Computed values

La2Au3Al4Ge (P-4m2), -1% strain applied along the [100] axis; r2SCAN meta-GGA; c: 10.44 Å; ρ: 8.454 g cm⁻³; average nearest-neighbour interatomic distance: 2.714 Å; distance from gold to the closest atom in its first coordination shell: 2.502 Å; maximum first-shell Au–neighbour separation r_max: 2.615 Å; ⟨ε_⊥⟩: 0.323 %
Ni2Ge (P63/mmc), +0.8% uniaxial strain along [11-20]; r2SCAN meta-GGA; c: 5.026 Å; ρ: 9.120 g cm⁻³; average nearest-neighbour interatomic distance: 2.368 Å; distance from germanium to the closest atom in its first coordination shell: 2.295 Å; maximum first-shell Ge–neighbour separation r_max: 2.637 Å; ⟨ε_⊥⟩: -0.299 %; vs expt.: unstrained Ni2Ge (NiAs type, P63/mmc): a = 3.95, c = 5.04 Å (composition may deviate from nominal)
VPd2Pt (P4/mmm), -1.6% (100) biaxial strain; r2SCAN meta-GGA; c: 3.861 Å; ρ: 13.22 g cm⁻³; average nearest-neighbour interatomic distance: 2.708 Å; distance from vanadium to the closest atom in its first coordination shell: 2.708 Å; maximum first-shell V–neighbour separation r_max: 2.754 Å; lattice strain Δd/d_0 of the (100) planes: 1.796 %
Sc4SiSe3 (I4/mmm), +1% strain applied along the [100] axis; r2SCAN meta-GGA; c: 11.00 Å; ρ: 4.486 g cm⁻³; average nearest-neighbour interatomic distance: 2.681 Å; distance from silicon to the closest atom in its first coordination shell: 2.612 Å; maximum first-shell Si–neighbour separation r_max: 2.752 Å; ⟨ε_⊥⟩: -0.141 %
Zr2GaB (R-3m), -0.5% biaxial strain in the (11-20) plane; r2SCAN meta-GGA; c: 20.27 Å; ρ: 6.205 g cm⁻³; average nearest-neighbour interatomic distance: 2.512 Å; distance from zirconium to the closest atom in its first coordination shell: 2.396 Å; maximum first-shell Zr–neighbour separation r_max: 2.407 Å; lattice strain Δd/d_0 of the (11-20) planes: 0.333 %
LiIrS2 (P-3m1); r2SCAN meta-GGA (remark: doubtful: two programs disagree under PBEsol); c: 5.594 Å
Lu2WMo (P4mm), -3% biaxial strain in the (100) plane; r2SCAN meta-GGA; c: 7.771 Å; ρ: 12.71 g cm⁻³; average nearest-neighbour interatomic distance: 2.817 Å; distance from lutetium to the closest atom in its first coordination shell: 2.949 Å; maximum first-shell Lu–neighbour separation r_max: 3.533 Å; lattice strain Δd/d_0 of the (100) planes: 1.390 %
BaRh2GaAs (I4mm), -0.5% biaxial strain in the (100) plane; r2SCAN meta-GGA; c: 12.04 Å; ρ: 7.634 g cm⁻³; average nearest-neighbour interatomic distance: 2.625 Å; distance from rhodium to the closest atom in its first coordination shell: 2.417 Å; maximum first-shell Rh–neighbour separation r_max: 2.458 Å; lattice strain Δd/d_0 of the (100) planes: 0.351 %
ScAlPAs (R3m), -1% (11-20) biaxial strain; r2SCAN meta-GGA; c: 40.33 Å; ρ: 3.054 g cm⁻³; average nearest-neighbour interatomic distance: 2.459 Å; distance from phosphorus to the closest atom in its first coordination shell: 2.363 Å; maximum first-shell P–neighbour separation r_max: 2.558 Å; lattice strain Δd/d_0 of the (11-20) planes: 0.980 %
Sc2CoIn (P4/mmm), -0.5% (100) biaxial strain; r2SCAN meta-GGA; c: 7.069 Å; ρ: 5.773 g cm⁻³; average nearest-neighbour interatomic distance: 2.841 Å; distance from scandium to the closest atom in its first coordination shell: 2.760 Å; maximum first-shell Sc–neighbour separation r_max: 3.290 Å; lattice strain Δd/d_0 of the (100) planes: 0.366 %
Ba2Pd3O5 (Cmmm), at 15 GPa; r2SCAN meta-GGA (remark: doubtful); c: 3.434 Å